## triclinic KRb3Al4As4O2 [P1, no. 1]
PBEsol results
energy of mixing ΔE_mix (reference states: Rb2Al2As2O and K2Al2As2O, both in space group C2/m): 1.565 meV/atom